First-principles data

| Crystal | Symmetry | System | Method | Remark | Result |
|---|---|---|---|---|---|
| tetragonal Ni6Sb | No. 123 | nickel-site copper (Cu_Ni) (site 2 of 3), 1/24 substitution | r2SCAN | - | ΔE_sub 0.06 eV |
| orthorhombic ZrVW | No. 74 | - | r²SCAN+SOC | - | mean density of states in a window of roughly ±0.4 eV centred on EF 1.149 states/eV per atom |
| Zr3NbPd12 | P4/mmm | - | r2SCAN | - | D(EF) 0.39 per eV per atom |
| orthorhombic Ti2VGa3 | No. 71 | - | r2SCAN | metallic, and in good metals electrons carry most of the heat | Pugh's ductility index (B/G) 1.85; speed of sound (longitudinal) 5.73 km s⁻¹; transverse elastic wave velocity vt 3.21 km s⁻¹; average sound velocity 3.58 km s⁻¹; Debye temperature θD 426 K; minimal lattice thermal conductivity (k_min) 1.1 W m⁻¹ K⁻¹ |
| Cr/diamond(001) metal-semiconductor junction | - | - | r²SCAN with HSE06 band edges | this method failed its lab check | ΦBn 3.99 eV; ΦBp 1.31 eV |
| InBi | P4/nmm | electrons | r²SCAN+SOC | The undoped crystal's own electrons and holes change the coefficient by 10 μV/K or more up to 10²⁰ per cm³ at 300 K, up to 10²¹ at 600 K and up to 10²¹ at 900 K, and the second set's often at heavier doping and lower temperature too. Those values, of which some even have their sign reversed, hang on the overlap, and on giving electrons and holes the same relaxation time. r2SCAN can close a real gap. HSE06 gives these bands no gap | maximum power factor divided by relaxation time at 300 K 9.8 ×10¹⁰ W/(m K² s); maximum power factor divided by relaxation time at 600 K 29 ×10¹⁰ W/(m K² s); maximum power factor divided by relaxation time at 900 K 36 ×10¹⁰ W/(m K² s) |
| cubic Fe15Pd | No. 221 | - | r2SCAN | - | incompressibility 180 GPa |
| tetragonal NiCu2 | No. 139 | - | HSE06 | - | minimum optical phonon frequency ω_min at the Γ point (imaginary modes negative) 153.5 cm^-1 |
| K2CdSiSe4 | I-42m | - | PBEsol | - | minimum optical phonon frequency ω_min at the Γ point (imaginary modes negative) 34.46 cm^-1; average high-frequency dielectric constant 4.853; static refractive index n(0) averaged over directions 2.203 |
| Cmcm SnSe(010) on Fm-3m Na2Te(111) | - | - | r²SCAN+rVV10 | - | work of separation per unit area 0.379 J/m2; shortest film–substrate distance 2.97 Å; interface dipole potential step ΔV 0.753 eV |
| tetragonal Ga2Te3 | No. 109 | CB electrons | HSE06+SOC | - | max. power factor/τ (Seebeck magnitude ≥ 100 μV/K, T = 300 K) 11 ×10¹⁰ W/(m K² s) |
| orthorhombic Sr2MnS3 | No. 62 | - | r2SCAN | - | NN Mn–S separation 2.37 Å; NN Sr–S separation 2.95 Å |
| cubic TmMg(110)/hexagonal AlN(11-20) | - | - | r²SCAN+rVV10 | this method failed a lab check: work of separation | work of separation per unit area 2.07 J/m2 |
| tetragonal Rb5Au2I | No. 140 | - | r2SCAN | - | electronic density of states N(EF) with SO coupling 0.64 per eV per atom |
| trigonal Mn4Ga2GeC | No. 164 | - | r2SCAN | - | mean density of states in a window of roughly ±0.2 eV centred on EF 0.486 states/eV per atom; spin polarization near the Fermi level -34.48 %; highest spin moment of any atom 3.597 μ_B |
| cubic Mo3Au | No. 223 | - | HSE03 | - | mean density of states in a window of roughly ±0.2 eV centred on EF 0.573 states/eV per atom; VRH shear modulus G 59.30 GPa; polycrystalline Young's modulus (Hill) 165.7 GPa; single-crystal elastic constant C11 485.1 GPa; single-crystal elastic constant C12 159.9 GPa; single-crystal elastic constant C44 25.39 GPa |
| tetragonal CuHg2AlS4 | No. 82 | aluminum-site magnesium (Mg_Al) | r²SCAN with HSE06 band edges | - | number of unpaired electrons (q = 0) 1; number of unpaired electrons (q = -1) 0.00 |
| monoclinic RhAs2 | No. 14 | - | r²SCAN+SOC | The undoped crystal's own electrons and holes change the coefficient by 10 μV/K or more up to 10¹⁹ per cm³ at 600 K and up to 10²⁰ at 900 K, and the second set's often at heavier doping and lower temperature too. Those values hang on the gap, and on giving electrons and holes the same relaxation time. r2SCAN usually makes a gap too narrow. HSE06 gives these bands a gap of 0.68 eV | Seebeck coefficient α (undoped, direction of maximum σ, T = 300 K) 271 μV/K; Seebeck coefficient α (undoped, direction of maximum σ, T = 600 K) 198 μV/K; Seebeck coefficient α (undoped, direction of maximum σ, T = 900 K) 125 μV/K; intrinsic Seebeck coefficient along the second most conductive axis at 300 K -416 μV/K; intrinsic Seebeck coefficient along the second most conductive axis at 600 K -20 μV/K; intrinsic Seebeck coefficient along the second most conductive axis at 900 K 23 μV/K |
| monoclinic Se2S | No. 5 | sulfur-site arsenic (As_S), optimal growth conditions for forming the defect | r²SCAN+rVV10 with HSE06 band edges | - | formation energy (EF = Eg/2) 0.66 eV |
| tetragonal Sr2Pd4CuAs3 | No. 115 | - | r2SCAN | - | number of electrons in occupied 4d states per Pd atom 9.4; centroid of the occupied Pd 4d PDOS (EF = 0) -3.32 eV; number of electrons in occupied 3d states per Cu atom 9.8; centroid of the occupied Cu 3d PDOS (EF = 0) -2.40 eV; number of electrons in occupied 4s states per As atom 1.7; centroid of the occupied As 4s PDOS (EF = 0) -11.50 eV |
| tetragonal BaCuSeF | No. 129 | hydrogen interstitial (H_i) | r²SCAN with HSE06 band edges | - | number of unpaired electrons (q = +1) 0.00; number of unpaired electrons (q = 0) 1; number of unpaired electrons (q = -1) 0.00 |
| ScB3O6 | Ibam | - | HSE06 | - | theoretical energy band gap 5.86 eV |
| Ca4Ru | Pm-3m | - | r2SCAN | - | average volume per atom 34.6 Å3/atom |
| monoclinic TlUSe2Cl | No. 11 | - | r²SCAN+rVV10 shifted to the HSE06 gap | - | RI at 589 nm (along c) 2.30; n(589 nm) for E ⊥ bc 2.49; b-axis refractive index at 589 nm 2.77 |